DFT results

Task: estimate the r2SCAN+rVV10 result for TlMo3Te3 in P63/m.
Answer: theoretical density 8.04 g cm⁻³, E_hull (compound itself excluded from the hull) -87 meV atom⁻¹ and atomisation energy per atom 4.32 eV per atom

Task: estimate the optB86b-vdW result for LiSrSb in Pnma.
Answer: theoretical density 4.46 g cm⁻³ and E_hull (compound itself excluded from the hull) -86 meV atom⁻¹